DFT results

* HfSiC2 in P3m1, +0.8% biaxial strain in the (0001) plane: SevenNet-l3i5+D3(BJ) (machine-learned potential) strain energy Es 0.746 meV/atom, half-trace of the in-plane stress tensor (compression negative) 1.068 GPa